Computed values

According to r²SCAN+U+rVV10, CuNpO2(TeO3)2 (P-1) has an E_above_hull of 50 meV per atom, a calculated density of 6.40 g/cc and a formation energy with SOC of -1.712 eV/atom. At the DFT-r2SCAN level, Cr1 Ir2 (C2/m) shows an average volume per atom of 13.7 Å³ per atom. At the DFT-r2SCAN level, K2 Li1 O4 V1 (C2/m) shows a nearest-neighbour V–O distance of 1.71 Å, a nearest-neighbour Li–O distance of 1.94 Å and a nearest-neighbour K–O distance of 2.63 Å. According to DFT-r2SCAN, Al2 Ir3 Ti2 (R-3m) has an E$_{form}$ of -0.95 eV/atom.